Simulation summary

- InAs(110) with an Ag overlayer: DFT-r2SCAN interface energy 0.700 J/m²